First-principles data

1. Sr5CaSnGeO2 [Amm2, #38]: MACE-MPA-0 (machine-learned potential) cell volume (20 atoms) 518.7 Å³
2. NbWCo3 [Cc, #9]: DFT (r2SCAN) unit cell volume 255.2 Å³, number of formula units Z 4